Formula & Symmetry & Method & Remark & Result \\
\hline
tetragonal Ni$_6$CoZr & P4/mmm & PBEsol+SOC & another spin order may be lower & net magnetic moment 3.46 μB per formula unit \\
V2O5 & C2 & r2SCAN+rVV10 & - & net magnetic moment 0.00 μB per formula unit \\
triclinic C$_{16}$H$_{12}$N$_2$ClF & P-1 & HSE06+D3 & - & net magnetic moment 0.00 μB/formula unit \\
monoclinic Ni$_5$Co & C2/m & PBEsol & - & total magnetic moment 4.73 μB/formula unit \\
cubic Ru$_2$TaHf & Fm-3m & r2SCAN & the magnetic order is undecided & net magnetic moment 0.31 μB/formula unit \\
VSF3 & P21/c & r2SCAN+U & - & net magnetic moment 0.00 μB/formula unit \\
rhombohedral NiCo$_2$Fe & R3m & PBEsol & another spin order may be lower & net moment per formula unit 6.30 μB \\
TiSBr & Pmmn & r2SCAN+rVV10 & - & total spin moment 0.00 μB/formula unit \\
monoclinic MgCu$_3$Si$_4$O$_{12}$ & P2/m & r2SCAN+U & the magnetic order is undecided & net magnetic moment 0.00 μB/formula unit \\
monoclinic FeSbSe & P2$_1$/c & r2SCAN & - & net magnetic moment per f.u. 0.00 μ_B \\
Nd$_{2}$SnS$_{4}$ & #122 & r2SCAN & 4f moments left out & total magnetic moment 0.00 μB per formula unit \\
Zr2Co & I4/mcm & HSEsol & in its own antiferromagnetic order & magnetic moment 0.00 μB per formula unit \\
rhombohedral VLa$_2$ZnO$_6$ & R-3 & M06-SX & another spin order may be lower & net moment 1.0 μB/formula unit \\
tetragonal Cu$_2$KGeTe$_4$ & I-42m & r2SCAN & - & net magnetic moment 0.00 μB per formula unit \\
orthorhombic PtPu & Cmcm & r2SCAN & other calculations of this phase find no net moment & net magnetic moment 5.27 μB per formula unit \\
tetragonal Pt$_5$NiVTa & P4/mmm & r2SCAN & - & magnetic moment 2.09 μB/formula unit \\
tetragonal CuNiPtFe & I-4m2 & r2SCAN+rVV10 & - & total spin moment per formula unit 4.16 μB \\
orthorhombic Ba$_2$LaO$_6$As & Amm2 & HSE06 & - & magnetic moment per formula unit 0.00 μB \\
orthorhombic B$_2$AsP & Pna2$_1$ & r2SCAN+rVV10 & - & net magnetic moment 0.00 μB per formula unit \\
Bi4Sb2Te3 & P-3m1 & r2SCAN+D4 & - & net moment 0.00 μB/formula unit \\
trigonal W$_8$MgLa$_4$O$_{27}$ & P-3c1 & r2SCAN & the magnetic order is undecided & total spin moment 1.01 μB per formula unit \\
Ag4MnCoAl2S8 & C2 & PBEsol & another spin order may be lower & total magnetic moment 6.44 μB/formula unit \\
K3Au3Bi2 & Cmce & r2SCAN+rVV10 & - & total spin moment per formula unit 0.00 μB \\
TiV2Cu & P4mm & r2SCAN & - & net moment per formula unit 0.00 μB \\
W3Mo4 & I4/mmm & r2SCAN & - & net magnetic moment per f.u. 0.00 μ_B \\
Cr2GeSb4O13 & Cc & r2SCAN+U & - & total spin moment per formula unit 2.72 μB \\
rhombohedral Mg$_3$Sb$_2$ & R-3c & r2SCAN+rVV10 & - & magnetic moment 0.00 μB/formula unit \\
tetragonal NiPtFe$_3$Mn$_3$ & P4mm & N12 & doubtful; another spin order may be lower & total magnetic moment 5.72 μB/formula unit \\
rhombohedral RuFrCl$_6$ & R-3 & MS-PBEl & not the ground state & magnetic moment 3.00 μB/formula unit \\
orthorhombic Fe$_3$Mn$_2$ & Fmmm & optB88-vdW & another spin order may be lower & total magnetic moment per formula unit 7.73 μB \\
tetragonal GaNiCo$_2$ & P4/mmm & MS-B86bl & other calculations of this phase find no net moment & total spin moment 3.11 μB per formula unit \\
orthorhombic Ca$_3$SrO$_4$ & Cmmm & r2SCAN+rVV10 & - & magnetic moment per formula unit 0.00 μB \\